Computed values

PdAg2LiBr6 [P1, no. 1] | r²SCAN+rVV10 | unit cell volume: 258.3 Å³ | number of formula units Z: 1
Nb3SrF9 [P-1, no. 2] | DFT (r2SCAN) | unit cell volume (26 atoms): 380.9 Å³ | volume per atom: 14.65 Å³
Rb2CuInCl6 [R3] | r²SCAN+rVV10 | unit cell volume (hexagonal axes): 786.6 Å³ | number of atoms in the cell: 30
PtSnZrSe6 [P3m1, no. 156] | HSE06+D3 | unit cell volume (9 atoms): 220.3 Å³
Ga2SiSe [I-42d, no. 122] | hybrid DFT (HSE06) | unit cell volume (Z = 4): 373.9 Å³
CsRbMg2Sb2 [P4mm] | hybrid DFT (HSE06) | unit cell volume: 214.0 Å³ | number of formula units Z: 1
ZrSnS3Se [C2/m] | DFT (PBEsol) | unit cell volume: 569.8 Å³ | number of atoms in the cell: 24 | volume per atom: 23.74 Å³
NaLaO2 (sodium lanthanum oxide) [Pnma, no. 62] | DFT (r2SCAN) | unit cell volume (Z = 4): 252.0 Å³